First-principles data

Q: What does r2SCAN+rVV10 give for HgLiRbS2 in I-4m2?
A: The hole effective mass mh* in the (001) plane is 2.1 m₀ and the mh* along c is 0.37 m₀.

Q: What does DFT (r2SCAN) give for BiCsO3 in R-3?
A: The hole effective mass mh* in the (001) plane is 10 m₀ and the mh* along c is 9.4 m₀.

Task: estimate the r2SCAN+rVV10 result for C10H13BrO4S in P-1.
Answer: hole effective mass at 14° from the normal to the ac plane 5.9 m₀, hole band mass in a direction inclined at 8° to [100] 7.3 m₀ and hole eff. mass (12° from c) 26 m₀

Q: What does DFT (r2SCAN) give for scheelite-type hafnium orthosilicate?
A: The hole effective mass mh* in the (001) plane is 1.7 m₀ and the mh* along c is 9.2 m₀.